Calculated properties

* Hf3Fe7Co2 (R-3m): r2SCAN magnetization 1.21 T, P(E_F) -39 %
* FeCo4 (R-3m): r2SCAN magnetization 2.20 T, P(E_F) -64 %; vs measured: Fe0.2Co0.8 (alloy): saturation moment per atom = 1.95 μB
* intermetallic La5Sc4Ga4 (I4/m, tetragonal): r2SCAN magnetization 0.19 T, P(E_F) 46 %
* CsCuI2Cl6 (P-1, triclinic): r2SCAN+rVV10 magnetization 0.00 T, P(E_F) 69 %
* ScNiRhIn (F-43m): r2SCAN magnetization 0.10 T, P(E_F) -27 %
* rubidium neptunium chloride Rb5Np2Cl12 (P-1, triclinic): r2SCAN+U magnetization 0.13 T, P(E_F) 100 %
* Ce4OS4Cl2 (Cmc21, orthorhombic): r2SCAN magnetization 0.18 T
* Sr2GaAsN (P21/m): r2SCAN magnetization 0.040 T, P(E_F) -34 %
* Rb2Pu3ZrO12 (Cm): r2SCAN magnetization 0.22 T
* La8CuMn7O24 (P4/mmm): r2SCAN+U magnetization 0.64 T, P(E_F) 100 %
* rubidium potassium vanadium bromide RbK2VBr6 (R3, rhombohedral): r2SCAN+U+rVV10 magnetization 0.067 T
* Mn4GeSe8 (R-3m, rhombohedral): r2SCAN magnetization 0.56 T, P(E_F) 98 %
* yttrium iridium sulfide Y7IrS5 (Cmc21, orthorhombic): r2SCAN magnetization 0.013 T, P(E_F) -2 %
* iron sesquioxide (Fe2O3) (Pmma, orthorhombic): r2SCAN+U magnetization 0.00 T, energy advantage of parallel spin alignment over the best alternative arrangement -282 meV per magnetic atom; vs measured: Fe2O3 (γ): saturation magnetisation = 0.503 T
* intermetallic LaFe5Al7 (Imm2, orthorhombic): r2SCAN magnetization 0.67 T, P(E_F) -39 %; vs measured: LaFe5Al7 (phase not stated): saturation moment per atom = 0.415 μB (iron magnetization per formula unit)
* Ba5PtN (C2/c): r2SCAN magnetization 0.007 T, P(E_F) -14 %
* magnesium aluminum titanium oxide Mg30AlTiO32 (P4/mmm, tetragonal): r2SCAN+U magnetization 0.059 T
* actinium plutonium oxide Ac2Pu2O7 (Fd-3m, cubic): r2SCAN magnetization 0.26 T
* Sr2NpVO6 (P21/c): r2SCAN magnetization 0.34 T
* intermetallic Zr3Fe8In (R3m, rhombohedral): r2SCAN magnetization 1.02 T, P(E_F) -12 %
* aluminum americium sulfide Al2AmS4 (Cccm, orthorhombic): r2SCAN magnetization 0.51 T
* thallium manganese iodide Tl2MnI5 (P1, triclinic): r2SCAN+U+rVV10 magnetization 0.17 T, P(E_F) 73 %
* intermetallic ScTi3Co4 (P4/mmm, tetragonal): r2SCAN magnetization 0.30 T, P(E_F) 61 %
* Ba7Fe(BO3)6 (P-1, triclinic): r2SCAN magnetization 0.099 T
* KPuF6 (P-31c): r2SCAN+U magnetization 0.22 T
* HfFeNi4 (F-43m): r2SCAN magnetization 0.65 T, P(E_F) -17 %
* Li4MnWO6 (C2): r2SCAN+U magnetization 0.52 T
* sodium lanthanum rhodium oxide NaLa2RhO6 (P21/c, monoclinic): r2SCAN magnetization 0.18 T
* inverse Heusler Mn2NiIn: r2SCAN magnetization 0.058 T, P(E_F) -7 %
* Sc3SiC (Cmcm): r2SCAN magnetization 0.16 T, P(E_F) 14 %
* sodium magnesium molybdenum fluoride NaMgMoF6 (P-31c, trigonal): r2SCAN+U magnetization 0.30 T
* Y2AgIn2 (P4/mbm): r2SCAN magnetization 0.016 T, P(E_F) -8 %